{"compound": "FeNi2S4", "space_group": "C2/m", "method": "optB86b-vdW", "net magnetic moment [μB per atom]": 0.29}
{"compound": "ordered Hg0.25Zn0.75S0.25Te0.75", "space_group": "P3m1", "method": "Stillinger-Weber (force field)", "elastic constant C44 [GPa]": 20.36, "Poisson's ratio (Hill average)": 0.345, "longitudinal speed of sound in a polycrystal [km/s]": 3.865, "transverse speed of sound in a polycrystal [km/s]": 1.881, "elastic Debye temperature [K]": 209.5}
{"compound": "arsenopyrite-type AsFeSe", "method": "r2SCAN + SOC", "remark": "The undoped crystal's own electrons and holes change the coefficient by 10 μV/K or more up to 10¹⁹ per cm³ at 600 K and up to 10²⁰ at 900 K, and the second set's often at heavier doping and lower temperature too. Those values, of which some even have their sign reversed, hang on the gap, and on giving electrons and holes the same relaxation time. r2SCAN usually makes a gap too narrow", "undoped conductivity over relaxation time (300 K) [×10¹⁸ per Ω m s]": 6.5e-05, "undoped conductivity over relaxation time (600 K) [×10¹⁸ per Ω m s]": 0.043, "undoped conductivity over relaxation time (900 K) [×10¹⁸ per Ω m s]": 0.48}
{"compound": "Hg2SeBrCl", "space_group": "C2/m", "method": "r2SCAN+rVV10 shifted to the HSE06 gap", "refractive index at long wavelengths": 2.32, "electronic permittivity": 5.40, "refractive index at 589 nm": 2.53, "birefringence at long wavelengths": 0.252, "birefringence at 589 nm": 0.435, "onset of direct absorption at 1 per μm [eV]": 2.53}
{"compound": "CuNi2Pt", "space_group": "I4/mmm", "method": "r²SCAN", "quadrupole coupling size (Cu) [MHz]": 14.8, "highest NQR line (Cu) [MHz]": 7.39}
{"compound": "Cu2HgTiS4", "space_group": "I-42m", "system": "+1.5% uniaxial strain along [100]", "method": "HSE", "volume [Å³ per atom]": 20.4}
{"compound": "BaO8TeV2", "space_group": "C2/m", "method": "r2SCAN shifted to the HSE06 gap", "calculated onset above band gap [eV]": 0.38, "onset of direct absorption at 10 per μm [eV]": 2.94, "direct absorption at 589 nm [per μm]": 0.00, "efficiency of an ideal solar cell 0.5 μm thick by direct absorption [%]": 4.7}
{"compound": "BaLa2Zn3", "space_group": "P4/mmm", "method": "r²SCAN", "absorption of a small sphere in water (400 to 700 nm) [μm²/μm³]": 24, "absorption of a small sphere in water (700 to 1350 nm) [μm²/μm³]": 5.8}
{"compound": "ordered K0.5Na0.5CuTe", "space_group": "P-3m1", "system": "Bi on the Te site (Bi_Te), 1-in-8 replacement", "method": "LDA", "remark": "doubtful", "net spin moment of the cell [μB]": 0.000, "largest spin moment on one atom [μB]": 0.000}
{"compound": "AgC2N2H4S", "space_group": "P-1", "method": "r2SCAN+rVV10", "energy above hull [meV/atom]": 173, "cohesive energy [eV/atom]": 4.12, "density [g/cm³]": 2.83}
{"compound": "CoAg3Cu2", "space_group": "C2/m", "method": "HSE12", "net magnetic moment [μB per atom]": 0.32}
{"compound": "GeS5Sc6", "space_group": "C2/m", "system": "(131) face, terminated by GeS5Sc6 over GeS5Sc6", "method": "r²SCAN", "surface energy [J/m²]": 0.67}